[r²SCAN] tetragonal Ba2Au3InGe4 (space group P-4m2): states at Fermi level with spin-orbit coupling = 0.32 per eV per atom
[Stillinger-Weber (force field)] cadmium telluride, +3% uniaxial strain along [001], other dimensions held: energy relative to the unstrained cell = 4.192 meV/atom, uniaxial stress, positive in tension = 1.284 GPa
[r²SCAN] Mg3Rh2Ag (space group P4/mmm): bulk modulus = 103 GPa
[r²SCAN] NaGe6As6 (space group C2/m): bulk modulus = 28 GPa
[r²SCAN] CuAmOSe (space group P4/nmm): sizes of spin moments (with spin-orbit coupling, Am) = 5.27 μB, net spin moment (with spin-orbit coupling) = 5.84 μB per formula unit
[r²SCAN] orthorhombic La3Al3Sn2 (space group Cmcm): plasma frequency = 2.27 eV, rms Fermi velocity = 3.25 ×10⁵ m/s, resistivity times mean free path = 32.8 ×10⁻¹⁶ Ω m², lowest plasma frequency = 2.19 eV, highest plasma frequency = 2.36 eV, resistivity times mean free path along best axis = 31.7 ×10⁻¹⁶ Ω m²
[r²SCAN] orthorhombic NaUTiS4 (space group Imma): formation energy = -1.7 eV per atom
[r²SCAN + spin-orbit coupling] tetragonal Na2PdH4 (space group I4/mmm), p-type conduction: highest power factor over relaxation time (300 K) = 13 ×10¹⁰ W/(m K² s), highest power factor over relaxation time (600 K) = 23 ×10¹⁰ W/(m K² s), highest power factor over relaxation time (900 K) = 25 ×10¹⁰ W/(m K² s)